r²SCAN gives a chemically disordered alloy of Ir0.067B0.933As (F-43m, No. 216) a mean first-shell distance R for B–As pairs of 2.08 Å and a mean first-shell distance R for Ir–As pairs of 2.31 Å. r²SCAN gives a chemically disordered alloy of Zr0.5Cr0.5B2 (P6/mmm, No. 191) a mean first-shell distance R for Cr–B pairs of 2.43 Å and a mean first-shell distance R for Zr–B pairs of 2.48 Å. r²SCAN gives a chemically disordered alloy of BaAg1.5Mg0.5Ge2 (I4/mmm, No. 139) a mean first-shell distance R for Mg–Ge pairs of 2.76 Å and a mean first-shell distance R for Ag–Ge pairs of 2.74 Å. r²SCAN predicts that a chemically disordered alloy of Ba0.75Sr0.25Gd2O4 (Pnma, No. 62) has a mean first-shell distance R for Sr–O pairs of 2.75 Å and a mean first-shell distance R for Ba–O pairs of 2.82 Å. r²SCAN+rVV10 gives a chemically disordered alloy of Mn0.067Al0.933Sb (F-43m, No. 216) a mean first-shell distance R for Al–Sb pairs of 2.67 Å and a mean first-shell distance R for Mn–Sb pairs of 2.68 Å. r²SCAN+rVV10 gives a random alloy of Pd0.25Ni0.75Te2 (P-3m1) a mean first-shell distance R for Pd–Te pairs of 2.69 Å and a mean first-shell distance R for Ni–Te pairs of 2.58 Å. r²SCAN+rVV10 gives a chemically disordered alloy of Al0.508In0.492P (F-43m, No. 216) a mean first-shell distance R for In–P pairs of 2.53 Å and a mean first-shell distance R for Al–P pairs of 2.38 Å. r²SCAN predicts that a random alloy of In0.208Lu1.792O3 (Ia-3) has a mean first-shell distance R for In–O pairs of 2.21 Å and a mean first-shell distance R for Lu–O pairs of 2.23 Å. r²SCAN gives a random alloy of Ba0.892Ca0.108O (Fm-3m) a mean first-shell distance R for Ba–O pairs of 2.76 Å and a mean first-shell distance R for Ca–O pairs of 2.57 Å. r²SCAN gives a random alloy of BeTe0.246Se0.754 (F-43m) a mean first-shell distance R for Be–Te pairs of 2.40 Å and a mean first-shell distance R for Be–Se pairs of 2.26 Å. r²SCAN+rVV10 gives a chemically disordered alloy of Te0.37Zr0.63Se2 (P-3m1, No. 164) a mean first-shell distance R for Zr–Se pairs of 2.70 Å and a mean first-shell distance R for Te–Se pairs of 2.78 Å.